DFT results

Stillinger-Weber (force field) gives Zn5S3Se2 [I-4m2, No. 119] a conventional cell volume of 420.6 Å³ and a number of formula units Z of 2.
r²SCAN+rVV10 predicts that CaSnAsBr3 [R3m, No. 160] has a volume of the conventional unit cell (hexagonal axes, 18 atoms) of 577.6 Å³.
r²SCAN+rVV10 gives BiGeTe3 [P2_1/m, No. 11] a conventional cell volume (Z = 2) of 315.9 Å³.
vdW-DF-C09 gives WVS2Te2 [P3m1] a unit-cell volume (Z = 1) of 124.0 Å³.
BEEF-vdW gives PtPd [Pmmn, No. 59] a cell volume of 63.18 Å³ and a number of atoms in the cell of 4.
PBEsol predicts that Y2Pt2In [Immm, No. 71] has a cell volume of 213.9 Å³ and a number of formula units Z of 2.
PBEsol predicts that La4In2O [I4/mmm, No. 139] has a cell volume V of 402.3 Å³, a number of formula units Z of 2 and a volume per atom of 28.74 Å³.
r²SCAN+rVV10 gives SrCdClF3 [P4/nmm, No. 129] a unit cell volume of 191.2 Å³ and a number of atoms in the cell of 12.
r2SCAN gives Fe3Ni3Pt [I4mm, No. 107] a conventional cell volume (Z = 2) of 167.1 Å³ and a volume per atom of 11.94 Å³.
PET-OMat-S (machine-learned potential) gives HfTiGe2 [Amm2] a conventional cell volume of 140.5 Å³ and a number of formula units Z of 2.
PBE gives In2Al5P7 [R3m, No. 160] a volume of the conventional unit cell (hexagonal axes) of 951.9 Å³ and a number of atoms in the cell of 42.
PBEsol predicts that YRbO2 [R-3m, No. 166] has a conventional cell volume (hexagonal axes, 12 atoms) of 230.4 Å³.
r²SCAN+rVV10 predicts that CaSn3Ta2O12 [P2/c, No. 13] has a cell volume V of 435.2 Å³, a number of atoms in the cell of 36 and a volume per atom of 12.09 Å³.
PBEsol predicts that Sn3Bi2 [Pn-3m, No. 224] has a volume of the unit cell (Z = 2) of 373.7 Å³.
r2SCAN gives Cr4Si3 [P2] a unit cell volume (Z = 11) of 951.7 Å³.
optB86b-vdW gives Mo4Rh [R-3m] a conventional cell volume (hexagonal axes, Z = 3) of 229.4 Å³.
MACE-MPA-0 (machine-learned potential) gives Cu5As2O10 [P-1] a volume of the conventional unit cell of 209.2 Å³ and a number of formula units Z of 1.
r²SCAN+rVV10 gives LaWO5 [P-1, No. 2] a cell volume V (Z = 4) of 362.3 Å³.
r2SCAN predicts that Zn2Be11S12 [C2/c, No. 15] has a unit cell volume of 1512 Å³ and a number of atoms in the cell of 100.
r2SCAN predicts that Ca2Co2SiN [Immm, No. 71] has a unit cell volume (12 atoms) of 197.7 Å³.
PBEsol gives La2Cl3Br3 [P-6, No. 174] a volume of the conventional unit cell of 222.2 Å³ and a number of formula units Z of 1.
optB88-vdW gives Ga5P4Sb [I-4m2, No. 119] a cell volume V of 459.5 Å³ and a number of formula units Z of 2.
PBEsol predicts that rock-salt SnTe has a cell volume V (Z = 4) of 248.8 Å³ and a volume per atom of 31.10 Å³.
LDA predicts that OsSi [Pm-3m] has a unit-cell volume (Z = 1) of 24.87 Å³.